First-principles data

At the DFT-r2SCAN level, Ca2MgIn2 [P4/mbm] shows an interband contribution to ε2 at 3 eV of 7.2 and an interband contribution to ε2 at 5 eV of 4.9.

According to DFT-r2SCAN, cubic CaLaAg2 intermetallic [No. 225] has a ħω_p (intraband, unscreened) of 4.37 eV, a lowest bulk plasmon energy of 10.40 eV, a plasmonic FOM (−Re ε/Im ε) at 633 nm of 0.02, an opaque-surface solar absorptance α_sol of 42 %, a visible light transmission (VLT) through a 10 nm film of 43 % and an absorptive part ε2 of the interband dielectric function averaged from 800 to 2500 nm of 27.

According to DFT-r2SCAN, monoclinic Ca2GeSi [No. 11] has a n(Ge 4s) per atom summed over filled states of 1.6, an occupied Ge 4s band center relative to the Fermi level of -8.87 eV, a n(Ge 4p) per atom summed over filled states of 3.6, an occupied Ge 4p band center relative to the Fermi level of -2.83 eV, a n(Si 3p) per atom summed over filled states of 3.6 and an occupied Si 3p band center relative to the Fermi level of -2.71 eV.

According to r2SCAN+rVV10, Ba3LaYS6 [R-3c] (at 600 K) has a frequency below which phonons contribute 50% of κL in 100 nm grains of 44 cm⁻¹ and a frequency below which phonons contribute 90% of κL in 100 nm grains of 158 cm⁻¹.

According to DFT-r2SCAN, TiTcRhGe [F-43m] has a shortest Tc–Ge bond length of 2.63 angstrom, a shortest Ti–Rh bond length of 2.63 angstrom and a shortest Ti–Tc bond length of 2.63 angstrom.

According to DFT-HSE06, tetragonal KNaNbOF5 [No. 129] has a theoretical energy gap of 6.5 eV.

According to DFT-r2SCAN, orthorhombic Ca3PtCu intermetallic [No. 59] has an interband contribution to ε2 at 3 eV of 6.1 and an interband contribution to ε2 at 5 eV of 4.7.

At the DFT-r2SCAN level, FeRhPt14 [Amm2] shows a N(EF) with SOC of 1.25 per eV per atom and a cohesive energy per atom with spin-orbit coupling (SOC) of 5.17 eV/atom.

At the DFT-r2SCAN level, monoclinic Sr13Si14O (001) [No. 12] (terminated by a half layer of SrO, with Si beneath) shows a Sr surface-atom displacement along the outward normal, referenced to the slab center of 0.17 angstrom and an O surface-atom displacement along the outward normal, referenced to the slab center of -0.31 angstrom.

At the r2SCAN+rVV10 shifted to the HSE06 gap level, monoclinic C20H12N6O2 [No. 14] shows a long-wavelength index of refraction of 1.94, an electronic dielectric constant of 3.75, a real part of the complex refractive index at 589 nm of 2.08, an optical birefringence (λ → ∞) of 0.422, a birefringence value (Δn) at λ = 589 nm of 0.552 and an Abbe's number of 6.6.

At the r2SCAN+rVV10 level, monoclinic SrSbAs [No. 11] shows a PDOS(EF) of strontium 4d orbitals per eV per atom of Sr of 0.005, a PDOS(EF) of antimony 5s orbitals per eV per atom of Sb of 0.007, a PDOS(EF) of antimony 5p orbitals per eV per atom of Sb of 0.032, a PDOS(EF) of arsenic 4s orbitals per eV per atom of As of 0.00 and a PDOS(EF) of arsenic 4p orbitals per eV per atom of As of 0.016.

At the DFT-r2SCAN level, AlCmO3 [R-3c] shows a centroid of the Al-projected phonon DOS of 432 cm⁻¹, a Cm-projected mean phonon frequency of 99 cm⁻¹ and a centroid of the O-projected phonon DOS of 446 cm⁻¹.

At the r2SCAN+rVV10 level, Y4AsTe3 [Cmmm] shows a lightness (L*) of 52, a colour parameter a* of 3, a color parameter b* of -5 and a CIELAB chroma of 5.

According to r2SCAN+rVV10, monoclinic (NH4)2MgF4 [No. 14] has an electron effective mass me* along the b direction of 0.54 m_0, a me* (15° from [001]) of 0.55 m_0 and an electron effective mass at 15° from the normal to the bc plane of 0.59 m_0.

According to r2SCAN + SOC, hole-type charge carriers in hexagonal BaSn3O4 (barium tin oxide) [No. 190] has a thermopower at 900 K for a doping level of 1e+18 cm⁻³ of 698 uV/K, a thermopower at 900 K for a doping level of 1e+19 cm⁻³ of 500 uV/K, a thermopower at 900 K for a doping level of 1e+20 cm⁻³ of 303 uV/K and a thermopower at 900 K for a doping level of 1e+21 cm⁻³ of 120 uV/K.

According to DFT-r2SCAN, orthorhombic V12Pt3As (vanadium platinum arsenide) [No. 47] has a ρ of 9.73 g cm⁻³.

According to DFT-r2SCAN, the 99Ru Mössbauer resonance in tetragonal Sc5Ru4Hg intermetallic [No. 123] has a ⟨δ⟩ relative to Ru metal of -0.10 mm/s.

According to r2SCAN+rVV10 with HSE06 band edges, C2/m Nb6C5(110) on R-3m Bi2Se3(0001) (remark: this method failed a lab check: a barrier's change between two metals on one substrate) has a ΦBp of 0.77 eV.

According to DFT-PBEsol, orthorhombic Cs2NaLiZn2Se4 [No. 21] has a lowest optical-branch frequency at the BZ center (negative for an imaginary mode) of 45.48 cm⁻¹.

At the r2SCAN+U shifted to the HSE06 gap level, tetragonal Mg30ZnFeO32 (magnesium zinc iron oxide) [No. 123] shows a direct absorption edge (α = 1 μm⁻¹) of 5.72 eV, a theoretical optical absorption onset relative to Eg of 1.99 eV, a direct absorption edge (α = 10 μm⁻¹) of 6.22 eV, an α at 589 nm (direct transitions only) of 0.00 per μm and a η_max of an ideal 0.5 μm thick solar cell (direct transitions only) of 0.0 %.

At the DFT-r2SCAN level, orthorhombic Pd4CuZn8 intermetallic [No. 25] shows a heat of formation of -0.3 eV/atom.

At the DFT-r2SCAN level, CsAl(SeO4)2 [P-3] shows an elastic shear modulus of 25 GPa and a Young's modulus of elasticity of 59 GPa.

At the DFT-HSE06 level, Nb3O8 [Pmma] shows a theoretical bandgap Eg for a single spin orientation of 3.52 eV.

According to DFT-r2SCAN, rhombohedral ZnAl10O16 (zinc aluminum oxide) [No. 160] (remark: signs depend on the cell's orientation) has an e15 component of the piezoelectric stress tensor of 0.11 C/m², an e22 component of the piezoelectric stress tensor of 0.15 C/m², an e31 component of the piezoelectric stress tensor of 0.02 C/m² and an e33 component of the piezoelectric stress tensor of -0.07 C/m².